Computed values

Task: estimate the r²SCAN result for Rh2SnAs (space group P21/m).
Answer: energy above the convex hull 31 meV per atom, cohesive energy per atom 4.80 eV/atom, Fermi-level density of states 0.18 per eV per atom, bare Sommerfeld coefficient 1.72 mJ/(mol K²), density ρ 9.71 g/cm3 and formation enthalpy with spin-orbit coupling -0.545 eV/atom

Q: What does r²SCAN give for monoclinic Ti₂Ta₄C₃P₃ (space group C2/c, no. 15)?
A: The energy above the convex hull is 0.0 meV per atom, the cohesive energy per atom is 7.19 eV/atom, the Fermi-level density of states is 0.23 per eV per atom, the bare Sommerfeld coefficient is 6.6 mJ/(mol K²), the density ρ is 9.99 g/cm3 and the formation enthalpy with spin-orbit coupling is -0.999 eV/atom.

Q: What does r²SCAN give for orthorhombic ScGa₃Al₂ (space group Cmmm, no. 65)?
A: The energy above the convex hull is 80 meV per atom, the cohesive energy per atom is 3.55 eV/atom, the Fermi-level density of states is 0.31 per eV per atom, the bare Sommerfeld coefficient is 4.32 mJ/(mol K²) and the density ρ is 5.07 g/cm3.

Task: estimate the r²SCAN result for hexagonal Mg₅Au (space group P6̄2m, no. 189).
Answer: energy above the convex hull 67 meV per atom, cohesive energy per atom 2.22 eV/atom, Fermi-level density of states 0.26 per eV per atom, bare Sommerfeld coefficient 3.66 mJ/(mol K²), density ρ 4.44 g/cm3 and formation enthalpy with spin-orbit coupling -0.229 eV/atom

Q: What does r²SCAN give for orthorhombic SrCoSi₂ (space group Cmcm, no. 63)?
A: The energy above the convex hull is 44 meV per atom, the cohesive energy per atom is 4.43 eV/atom, the Fermi-level density of states is 0.42 per eV per atom, the bare Sommerfeld coefficient is 4.00 mJ/(mol K²) and the density ρ is 4.64 g/cm3.

Task: estimate the r²SCAN result for orthorhombic CeGa (space group Cmcm, no. 63).
Answer: energy above the convex hull 0.0 meV per atom, cohesive energy per atom 4.02 eV/atom, Fermi-level density of states 1.07 per eV per atom, bare Sommerfeld coefficient 5.04 mJ/(mol K²) and density ρ 6.61 g/cm3

Q: What does r²SCAN give for orthorhombic Ta₂FeCo (space group Amm2, no. 38)?
A: The energy above the convex hull is 149 meV per atom, the cohesive energy per atom is 6.34 eV/atom, the Fermi-level density of states is 0.69 per eV per atom, the bare Sommerfeld coefficient is 6.48 mJ/(mol K²), the density ρ is 14 g/cm3 and the formation enthalpy with spin-orbit coupling is -0.020 eV/atom.

Task: estimate the r²SCAN result for tetragonal Cr₂MnSnN (space group P4/mmm, no. 123).
Answer: energy above the convex hull 84 meV per atom, cohesive energy per atom 3.93 eV/atom, Fermi-level density of states 0.41 per eV per atom, bare Sommerfeld coefficient 4.80 mJ/(mol K²), density ρ 6.97 g/cm3 and formation enthalpy with spin-orbit coupling -0.281 eV/atom